Computed values

PBEsol+DMFT run on lanthanum cobalt nitride (La3Co2N6) in I4/mmm finished: calculated energy gap = 0.0 eV
HSE06 hybrid DFT run on Al7AsSb6 in I-4m2 finished: calculated energy gap = 1.6 eV